{"compound": "indium manganite (MnInO3)", "space_group": "P21/m", "method": "r²SCAN+U", "unit cell volume (Z = 2) [Å³]": 118.2}
{"compound": "B1 hafnium carbide", "method": "r²SCAN+rVV10", "cell volume V [Å³]": 99.28, "number of atoms in the cell": 8}
{"compound": "HgZn2Cd2STe4", "space_group": "P1", "method": "Stillinger-Weber (force field)", "unit-cell volume [Å³]": 295.5, "number of atoms in the cell": 10, "volume per atom [Å³]": 29.55}
{"compound": "Ta2VPt", "space_group": "P4/mmm", "method": "LDA", "volume of the unit cell (4 atoms) [Å³]": 61.65, "volume per atom [Å³]": 15.41}
{"compound": "RbNaLa2Br8", "space_group": "P2/m", "method": "r²SCAN+rVV10", "cell volume V [Å³]": 447.5, "number of atoms in the cell": 12}
{"compound": "Mg2RhH4", "space_group": "Immm", "method": "r2SCAN", "cell volume V (Z = 2) [Å³]": 149.2}
{"compound": "Zr6ZnP2", "space_group": "P-62m", "method": "PBEsol", "volume of the conventional unit cell (9 atoms) [Å³]": 167.5, "volume per atom [Å³]": 18.61}
{"compound": "CaPdGe", "space_group": "Pnma", "method": "r2SCAN", "unit cell volume (12 atoms) [Å³]": 238.0}
{"compound": "zinc selenide (ZnSe)", "space_group": "Fm-3m", "method": "r²SCAN+SOC", "unit-cell volume [Å³]": 150.2, "number of formula units Z": 4, "volume per atom [Å³]": 18.78}
{"compound": "LiAu3Pb3Bi", "space_group": "P63mc", "method": "r2SCAN", "volume of the unit cell [Å³]": 410.6, "number of formula units Z": 2}
{"compound": "SrCaS2", "space_group": "R-3m", "method": "r²SCAN+rVV10", "volume of the unit cell (hexagonal axes) [Å³]": 299.8, "number of formula units Z": 3, "volume per atom [Å³]": 24.98}
{"compound": "Be3BN3", "space_group": "P63/mmc", "method": "r2SCAN", "cell volume V [Å³]": 107.1, "number of atoms in the cell": 14, "volume per atom [Å³]": 7.650}
{"compound": "MgV2O4", "space_group": "Cmcm", "method": "PET-OMat-S (machine-learned potential)", "unit cell volume (28 atoms) [Å³]": 286.0}
{"compound": "Sc2AgGa3", "space_group": "P3m1", "method": "vdW-DF2", "volume of the unit cell (6 atoms) [Å³]": 121.9}
{"compound": "YNiRuIr", "space_group": "Cm", "method": "r2SCAN", "cell volume [Å³]": 390.2, "number of formula units Z": 6}
{"compound": "TlPbO2Cl", "space_group": "P21/m", "method": "HSE06", "conventional cell volume [Å³]": 239.1, "number of atoms in the cell": 10}
{"compound": "C4H10Cl2GaN", "space_group": "P21/c", "method": "r²SCAN+rVV10", "unit cell volume (72 atoms) [Å³]": 778.3}
{"compound": "forsterite (magnesium orthosilicate)", "space_group": "Pnma", "method": "r2SCAN", "unit cell volume [Å³]": 289.5, "number of atoms in the cell": 28}
{"compound": "Rb4AuBr3", "space_group": "Cmmm", "method": "r²SCAN+rVV10", "cell volume V (Z = 2) [Å³]": 642.9}
{"compound": "NbPd3Zn2", "space_group": "P4/mmm", "method": "PET-OMat-S (machine-learned potential)", "unit cell volume (Z = 1) [Å³]": 90.82}
{"compound": "AuGaBr4", "space_group": "C2/m", "method": "LDA", "cell volume V [Å³]": 301.7, "number of atoms in the cell": 12}
{"compound": "SnSiO4", "space_group": "P321", "method": "HSE06", "unit-cell volume [Å³]": 464.6, "number of formula units Z": 4}
{"compound": "face-centered cubic barium", "method": "r2SCAN", "unit cell volume [Å³]": 268.3, "number of atoms in the cell": 4, "volume per atom [Å³]": 67.07}
{"compound": "ScNbSn", "space_group": "P4/nmm", "method": "OFR2", "unit cell volume [Å³]": 127.3, "number of atoms in the cell": 6}
{"compound": "MoAs2", "space_group": "C2/m", "method": "PBEsol", "volume of the unit cell (Z = 4) [Å³]": 199.1, "volume per atom [Å³]": 16.59}
{"compound": "U3Os2NiAl3", "space_group": "P-62m", "method": "r2SCAN", "remark": "doubtful", "cell volume V (Z = 1) [Å³]": 164.4}
{"compound": "YTi7N8", "space_group": "Fm-3m", "method": "r2SCAN", "unit cell volume (64 atoms) [Å³]": 643.8, "volume per atom [Å³]": 10.06}
{"compound": "rock salt strontium sulfide", "method": "r²SCAN0", "conventional cell volume [Å³]": 219.5, "number of atoms in the cell": 8}
{"compound": "magnesium germanium nitride (MgGeN2)", "space_group": "P3m1", "method": "r²SCAN+D3(BJ)", "cell volume [Å³]": 47.44, "number of atoms in the cell": 4, "volume per atom [Å³]": 11.86}
{"compound": "Rh2Sn6Ge", "space_group": "P-3m1", "method": "r2SCAN", "unit cell volume [Å³]": 438.3, "number of atoms in the cell": 18, "volume per atom [Å³]": 24.35}
{"compound": "Cu2CdSiSSe3", "space_group": "Cm", "method": "r²SCAN+rVV10", "volume of the conventional unit cell [Å³]": 339.5, "number of atoms in the cell": 16}
{"compound": "Fe3O4", "space_group": "Ama2", "method": "r²SCAN+U", "conventional cell volume (56 atoms) [Å³]": 610.4, "volume per atom [Å³]": 10.90}